Calculated properties

With HSE, we obtain for K2ReF8 (potassium rhenium fluoride) (Pnma) a computed bandgap energy of 3.2 eV. Calculations on Ba2Sc2P2O (I4/mmm) with SCAN yield a computed bandgap energy of 0.0 eV.